Calculations on BaMgCu2P2 (P-3m1) (+0.5% biaxial strain in the (11-20) plane) with PET-MAD-S 1.6 (machine-learned potential) yield a lowest optical phonon at the zone centre (negative if imaginary) of 85.04 cm⁻¹. With GGA-PBEsol, we obtain for cubic manganese hexafluorozirconate a lowest optical phonon at the zone centre (negative if imaginary) of 17.70 cm⁻¹. Calculations on SrCuSn (P63/mmc) with HSE yield a lowest optical phonon at the zone centre (negative if imaginary) of 54.54 cm⁻¹. With GGA-PBEsol, we obtain for Rb₂AuCuSe₂ (#12) (-1% uniaxial strain parallel to [001]) a lowest optical phonon at the zone centre (negative if imaginary) of 25.06 cm⁻¹, a mean electronic relative permittivity of 5.200 and a long-wavelength refractive index (mean over directions) of 2.280.